Simulation summary

crystal, space group, system, theory, remark, result, experiment
CuSeO4, C2221, -, r²SCAN+U, -, formation energy -0.74 eV per atom, CuSeO4 (phase not stated): formation enthalpy -114.36 kcal/mol (298 K)
RuB2, Pmmn, "Ca substituting for Ru, 1 in 8", HSE06, -, ΔE_sub 5.40 eV, -
Sc4CuAl, Cm, -, r2SCAN, "metallic, and in good metals electrons carry most of the heat", bulk/shear modulus ratio 1.76; longitudinal sound velocity 5.87 km/s; shear wave velocity 3.34 km/s; average acoustic velocity 3.71 km/s; Debye temperature θD 401 K; minimum phonon thermal conductivity 0.92 W/(m·K), -
BaHgGe2O6, P21/c, -, r2SCAN, -, average volume per atom 16.8 Å3/atom, -
cubic TiN (100) deposited on monoclinic Ga4GeO8 (20-1), -, -, r²SCAN+rVV10, -, closest atomic contact across the interface 2.11 Å; interface dipole (ID) -2.57 eV, -
Rb2NaP, P63/mmc, under biaxial strain of -1.5% in the (0001) plane, HSE06, -, average volume per atom 33.9 Å3/atom, -
MgCdSn2As4(1 0 2) surface, I-4, -, r2SCAN, -, surface energy per unit area 0.64 J/m2, -
CdInIO6, P-31c, -, r2SCAN, -, E(VB) − E(VB−1) 0.00 eV, -
K2Be2Si3O9, P21/c, -, r2SCAN, -, formation energy -2.90 eV per atom, -
hexagonal samarium trihydride, P-3c1, -, r²SCAN+SOC, "The undoped crystal's own electrons and holes change the coefficient by 10 μV/K or more up to 10¹⁸ per cm³ at 300 K, up to 10¹⁹ at 600 K and up to 10¹⁹ at 900 K, and the second set's often at heavier doping and lower temperature too. Those values hang on the gap, and on giving electrons and holes the same relaxation time. r2SCAN usually makes a gap too narrow. In the DFT code and without spin-orbit coupling, HSE06 gives these bands a gap of 0.43 eV", intrinsic thermopower at 300 K with a scattering rate proportional to the density of states 118 μV/K; intrinsic thermopower at 600 K with a scattering rate proportional to the density of states 80 μV/K; intrinsic thermopower at 900 K with a scattering rate proportional to the density of states 64 μV/K, -
Zr2Se, C2/m, -, r2SCAN, -, free-carrier plasma energy without interband screening 2.02 eV; minimum unscreened ħω_p over polarizations 1.49 eV; lowest plasmon energy 18.24 eV; −ε1/ε2 at 633 nm 0.01; fraction of incident sunlight absorbed by an opaque specimen 50 %; VLT (10 nm film) 33 %, -
amorphous InGaZnO4, -, Al on In's site, HSE06, this method missed its lab check; a learned potential made the glass; only 2 of 6 sites gave a value, "standard deviation over sites of the vertical charge transition level above the VBM, charge +1 to 0 0.37 eV", -
Li2MoBr6, R-3, -, r²SCAN+U+rVV10 shifted to the HSE06 gap, -, "computed absorption edge offset above Eg 0.33 eV; E_onset (direct absorption, α = 10/μm) 1.57 eV; α_dir(589 nm) 8.0 per μm; theoretical maximum power conversion efficiency of a 0.5 μm thick solar cell from direct absorption 22.1 %", -
CaNiO3(11-20) surface, R-3c, 8.0 Å thick, HSE06, doubtful, computed Eg^dir 0.901 eV, -
γ-BiB3O6, P21/c, "interstitial B, in the growth that favours it most", r²SCAN with HSE06 band edges, further charges may be stable, defect formation energy with EF halfway between the VBM and CBM 2.38 eV, -
BaHfSe3, P-1, -, r²SCAN+rVV10, -, barium 5p occupation number per atom 6.0; occupied Ba 5p band center relative to the valence band maximum -13.19 eV; hafnium 5d occupation number per atom 2.7; selenium 4p occupation number per atom 4.8; occupied Se 4p band center relative to the valence band maximum -2.33 eV, -